1. Ba2Ag2SeSF2 in P4mm: DFT (r2SCAN) vibrational entropy at 50 K 53.6 J/(mol K), vibrational entropy at 100 K 132.8 J/(mol K), vibrational entropy at 200 K 246.4 J/(mol K), vibrational entropy at 298 K 320.8 J/(mol K), vibrational entropy at 600 K 456.8 J/(mol K), vibrational entropy at 1000 K 558.4 J/(mol K)
2. Ba₅Ru₂O₉Br₂ in P6₃/mmc: DFT (r2SCAN) vibrational entropy at 50 K 74 J/(mol K), vibrational entropy at 100 K 198 J/(mol K), vibrational entropy at 200 K 396 J/(mol K), vibrational entropy at 298 K 538 J/(mol K), vibrational entropy at 600 K 824 J/(mol K), vibrational entropy at 1000 K 1048 J/(mol K)